Computed values

Task: estimate the BLYP result for SrAg₂SnS₄ (space group I222).
Answer: cell volume V 443.5 Å³ and number of formula units Z 2